First-principles data

GaI3 (P21/c) / r2SCAN+rVV10 / highest phonon frequency: 275 cm-1 / highest longitudinal phonon frequency at gamma: 275 cm-1 / mean phonon frequency: 98 cm-1 / Debye temperature of the mean phonon frequency: 189 K / widest phonon gap: 47 cm-1 / zero point energy: 18.3 meV/atom
rhombohedral La₃FeBi (R3m), (0001)-plane biaxial strain: +2% / HSE12s+SOC / density of states within about 0.2 eV of the Fermi level: 0.670 states/eV per atom / energy relative to the unstrained cell: 7.788 meV/atom / mean in-plane stress, positive in tension: 1.929 GPa
tetragonal CrTiWO₆ (P4₂nm) / r2SCAN+U and HSE06 / elastic constant (C11): 318 GPa / elastic constant (C12): 213 GPa / elastic constant (C13): 175 GPa / elastic constant (C33): 433 GPa / elastic constant (C44): 128 GPa / elastic constant (C66): 230 GPa
trigonal TlPu₂I₆ (P3̄1m) / r2SCAN+U / energy above hull: 0.0 meV/atom / density: 5.60 g/cm³
trigonal CsNp(AsO₄)₂ (P3̄) / r2SCAN / net magnetic moment: 0.2 μB/atom
VB (Pnma) / LDA (VWN) / density of states within about 0.2 eV of the Fermi level: 0.274 states/eV per atom
Ni5Pd4 (I4/mmm) / r2SCAN / site moments (Pd): 0.28 μB
monoclinic SrAg₂MnV₂O₈(110) surface (C2/c), outermost layer O (out of AgVO₂), subsurface O, AgO, V, AgVO (out of AgVO₂) and O, from the bulk band edges / r2SCAN+U / surface electron affinity: 4.6 eV
Ti3Sn (Pm-3n) / r2SCAN / states at the Fermi level: 0.61 per eV per atom
tetragonal Tl₂GeI₂Cl₂ (I4/mmm) / r2SCAN+rVV10 shifted to the HSE06 gap / calculated onset above band gap: 0.01 eV / onset of direct absorption at 10 per μm: 2.95 eV / direct absorption at 589 nm: 8.0 per μm / efficiency of an ideal solar cell 0.5 μm thick by direct absorption: 23.8 %
Mn4Fe2Ga3 (P-3m1) / r2SCAN+DMFT at 600 K with a fixed double counting, paramagnetic, with an assumed rate for phonons / paramagnet's resistivity at 600 K by DMFT: 191 μΩ cm / paramagnet's Seebeck coefficient at 600 K by DMFT: -3 μV/K
rhombohedral CoGa(BO₃)₂ (R3̄), evaluated at temperature T = 300 K / r2SCAN+U / lattice thermal conductivity: 29 W/(m K) / isotopically pure lattice thermal conductivity: 29 W/(m K) / lattice thermal conductivity in 100 nm grains: 15 W/(m K) / lattice thermal diffusivity: 9.7 mm²/s / isochoric heat capacity: 2.95 MJ/(m³ K) / heat capacity weighted anharmonic linewidth percent of frequency: 0.82
monoclinic Cu₂AlSe₂S (Cc) / r2SCAN / states at the Fermi level: 0.57 per eV per atom
triclinic Ba₄Ge₂SeS₇ (P1) / HISS / volume: 28 Å³/atom
monoclinic PdGeS₃ (C2/m), Ge-site Sb (Sb_Ge), growth conditions most conducive to defect formation / r2SCAN+rVV10 with HSE06 band edges / formation energy with Fermi level in mid gap: 1.07 eV
orthorhombic Ca₂GeSe₃ (Immm) / HSE06+SOC / undoped conductivity over relaxation time (a, 900 K): 3.4e-05 ×10¹⁸ per Ω m s / undoped conductivity over relaxation time (b, 900 K): 0.0010 ×10¹⁸ per Ω m s